formula; space group; theory; result
Sr2Pd4Zn3Al; P-4m2; r²SCAN; "colour CIELAB (L*) 86; colour CIELAB (a*) -3; colour CIELAB (b*) 11; colour CIELAB (C*) 11"
Pt₉Sc₂Y; P4/mmm, tetragonal; r²SCAN; "colour CIELAB (L*) 82; colour CIELAB (a*) -3; colour CIELAB (b*) -3; colour CIELAB (C*) 5"
Sc5Ru4Rh; P4/mmm; r²SCAN; "colour CIELAB (L*) 69; colour CIELAB (a*) -6; colour CIELAB (b*) 1; colour CIELAB (C*) 6"
MnRhCuZn; I-4m2; r²SCAN; "colour CIELAB (L*) 83; colour CIELAB (a*) 2; colour CIELAB (b*) 0.00; colour CIELAB (C*) 2"
Ru2Rh3; C2/m; r²SCAN; "colour CIELAB (L*) 92; colour CIELAB (a*) 0.00; colour CIELAB (b*) 1; colour CIELAB (C*) 2"
V2Rh3Ir3; Pmmm; r²SCAN; "colour CIELAB (L*) 88; colour CIELAB (a*) -1; colour CIELAB (b*) -3; colour CIELAB (C*) 3"
CNbTi₂; R3̄m, rhombohedral; r²SCAN; "colour CIELAB (L*) 74; colour CIELAB (a*) 2; colour CIELAB (b*) 1; colour CIELAB (C*) 2"
AlCa₂Ga₃; Fmmm, orthorhombic; r²SCAN; "colour CIELAB (L*) 75; colour CIELAB (a*) 7; colour CIELAB (b*) 13; colour CIELAB (C*) 15"
F₆Fr₂Gd; P6̄2m, hexagonal; r²SCAN; "colour CIELAB (L*) 21; colour CIELAB (a*) -1; colour CIELAB (b*) -6; colour CIELAB (C*) 6"
ScRhCuZn; I-4m2; r²SCAN; "colour CIELAB (L*) 76; colour CIELAB (a*) -3; colour CIELAB (b*) 1; colour CIELAB (C*) 3"
La₂NiP; Cmcm, orthorhombic; r²SCAN+rVV10; "colour CIELAB (L*) 71; colour CIELAB (a*) -2; colour CIELAB (b*) 5; colour CIELAB (C*) 5"
Al₄Ga₂PtY; P4/mmm, tetragonal; r²SCAN; "colour CIELAB (L*) 78; colour CIELAB (a*) 0.00; colour CIELAB (b*) 2; colour CIELAB (C*) 2"
Al₂FeNi; P4/mmm, tetragonal; r²SCAN; "colour CIELAB (L*) 77; colour CIELAB (a*) 2"
Ag₃Se₆SnY₂; C2/m, monoclinic; r²SCAN; "colour CIELAB (L*) 62; colour CIELAB (a*) 0.00; colour CIELAB (b*) -5; colour CIELAB (C*) 5"
IrMn₆Ru; P4/m, tetragonal; r²SCAN; "colour CIELAB (L*) 81; colour CIELAB (a*) 0.00; colour CIELAB (b*) 2; colour CIELAB (C*) 2"
Mg3RhIr2In3; P-62m; r²SCAN; "colour CIELAB (L*) 78; colour CIELAB (a*) -1; colour CIELAB (b*) 4; colour CIELAB (C*) 4"
PdSbYb; F4̄3m, cubic; r²SCAN; "colour CIELAB (L*) 63; colour CIELAB (a*) -1; colour CIELAB (b*) -8; colour CIELAB (C*) 8"
Ga₄Sr₅Zn; P4/mmm, tetragonal; r²SCAN; "colour CIELAB (L*) 82; colour CIELAB (a*) 2; colour CIELAB (b*) 0.00; colour CIELAB (C*) 2"
Al₅MgRh₆; Immm, orthorhombic; r²SCAN; "colour CIELAB (L*) 76; colour CIELAB (a*) 1; colour CIELAB (b*) 2; colour CIELAB (C*) 2"
PTiW; P6̄2m, hexagonal; r²SCAN; "colour CIELAB (L*) 81; colour CIELAB (a*) -3; colour CIELAB (b*) 4; colour CIELAB (C*) 5"
Zr3Te2; I4/mmm; r²SCAN+rVV10; "colour CIELAB (L*) 69; colour CIELAB (a*) -2; colour CIELAB (b*) -4; colour CIELAB (C*) 5"
SrCa2N; R-3m; r²SCAN+rVV10; "colour CIELAB (L*) 68; colour CIELAB (a*) 4; colour CIELAB (b*) 21; colour CIELAB (C*) 21"
BiPd₅Sb; P4/mmm, tetragonal; r²SCAN; "colour CIELAB (L*) 80; colour CIELAB (a*) 2; colour CIELAB (b*) 7; colour CIELAB (C*) 7"
Al₃BaGa₄; P4/mmm, tetragonal; r²SCAN; "colour CIELAB (L*) 85; colour CIELAB (a*) -1; colour CIELAB (b*) 0.00; colour CIELAB (C*) 1"
TaVNi; Imma; r²SCAN; "colour CIELAB (L*) 81; colour CIELAB (a*) 0.00; colour CIELAB (b*) 3; colour CIELAB (C*) 3"
Ga₂Ir₂Li₂TaTi; P4̄m2, tetragonal; r²SCAN; "colour CIELAB (L*) 78; colour CIELAB (a*) -1; colour CIELAB (b*) -3; colour CIELAB (C*) 3"
Ba2MgNiIn6; R-3m; r²SCAN; "colour CIELAB (L*) 83; colour CIELAB (a*) 4; colour CIELAB (b*) 2; colour CIELAB (C*) 4"
Au₂Cu₃; Immm, orthorhombic; r²SCAN; "colour CIELAB (L*) 84; colour CIELAB (a*) 1; colour CIELAB (b*) 6; colour CIELAB (C*) 7"
La5PTe4; I4/mmm; r²SCAN+rVV10; "colour CIELAB (L*) 50; colour CIELAB (a*) -4; colour CIELAB (b*) -5; colour CIELAB (C*) 6"
GeNi₃; P6₃/mmc, hexagonal; r²SCAN; "colour CIELAB (L*) 81; colour CIELAB (a*) -3; colour CIELAB (b*) 7; colour CIELAB (C*) 7"
Ba₂GePd₄Sb₃; P4̄m2, tetragonal; r²SCAN; "colour CIELAB (L*) 76; colour CIELAB (a*) 3; colour CIELAB (b*) 34; colour CIELAB (C*) 34"
CrRh₂Ru; I4/mmm, tetragonal; r²SCAN; "colour CIELAB (L*) 88; colour CIELAB (a*) -1; colour CIELAB (b*) 4; colour CIELAB (C*) 4"